{"formula": "tetragonal Ga₂Ca₃O₆", "sg": "I4/mmm", "xc": "r2SCAN+D3(BJ)-ATM", "unit cell volume [Å³]": 266.8, "number of atoms in the cell": 22}
{"formula": "HfZrRu2Sb2", "sg": "P-4m2", "xc": "HSEsol", "volume of the conventional unit cell [Å³]": 120.9, "number of atoms in the cell": 6}